With r2SCAN+rVV10, we obtain for orthorhombic Cu3Sn(001) on an orthorhombic Sr2Sn(001) substrate a shortest nearest-neighbour distance across the interface of 2.91 Å and an interfacial dipole shift of 1.99 eV.
With r2SCAN+rVV10, we obtain for tetragonal Mn2Au(001) on a monoclinic LuTaO4(11-1) substrate a shortest nearest-neighbour distance across the interface of 1.87 Å and an interfacial dipole shift of 0.0911 eV.
With r2SCAN+rVV10, we obtain for B1 LaBi(100) on an orthorhombic perovskite NaMgF3(101) substrate a shortest nearest-neighbour distance across the interface of 2.62 Å and an interfacial dipole shift of 0.95 eV.
With r2SCAN+rVV10, we obtain for tetragonal CuAl2(101) on an orthorhombic ZnCl2(100) substrate, coincidence cell 2 a shortest nearest-neighbour distance across the interface of 2.29 Å and an interfacial dipole shift of -0.834 eV.